crystal & space group & theory & remark & result \\
\hline
NaAgGeF$_{6}$ & P-31c & HSE06 & - & conventional cell volume (18 atoms) 266.4 Å³; volume per atom 14.80 Å³ \\
MgCdZn$_{2}$Se$_{4}$ & Pmm2 & PET-OMAD-S (machine-learned potential) & - & conventional cell volume 197.3 Å³; number of formula units Z 1 \\
Ti$_{3}$GaC & Pm-3m & PET-OMat-S (machine-learned potential) & - & conventional cell volume 72.13 Å³; number of atoms in the cell 5; volume per atom 14.43 Å³ \\
CrTaC$_{2}$ & P-6 & revPBE & - & conventional cell volume 129.2 Å³; number of formula units Z 3 \\
Cs$_{5}$KAsI$_{3}$ & P4/nmm & r²SCAN+rVV10 & - & conventional cell volume (Z = 2) 875.2 Å³ \\
Sn5Pb7Si4 & P3m1 & PET-OMAD-S (machine-learned potential) & - & conventional cell volume (Z = 1) 530.9 Å³; volume per atom 33.18 Å³ \\
Sr$_{3}$RuO$_{5}$ & Pnma & r2SCAN & - & conventional cell volume 561.6 Å³; number of atoms in the cell 36 \\
Hg3Zn3Te5Se & P31m & PBEsol & - & conventional cell volume (12 atoms) 362.3 Å³ \\
Nb$_{8}$AsP$_{7}$ & C2 & PBE & - & conventional cell volume 517.7 Å³; number of atoms in the cell 32 \\
Ba2PdS & R-3m & PBEsol & - & conventional cell volume (hexagonal axes, Z = 3) 391.8 Å³ \\
Zr$_{8}$Si & I4/mmm & PBEsol & - & conventional cell volume (Z = 2) 376.2 Å³ \\
CaZnO$_{2}$ & Pnma & HSE06 & - & conventional cell volume 191.9 Å³; number of atoms in the cell 16 \\
Sc$_{3}$RhNi$_{2}$Ge$_{3}$ & Amm2 & PET-OMAD-S (machine-learned potential) & - & conventional cell volume (18 atoms) 276.0 Å³ \\
gallium monotelluride & R3m & PBE+D3(BJ) & - & conventional cell volume (hexagonal axes, Z = 6) 357.5 Å³ \\
Cu2 Hg1 S3 Se1 Sn1 & Cm & r2SCAN & - & conventional cell volume 353.6 Å³; number of formula units Z 2; volume per atom 22.10 Å³ \\
ScAgAl & P-62c & PET-OMAD-S (machine-learned potential) & doubtful & conventional cell volume 327.0 Å³; number of atoms in the cell 18 \\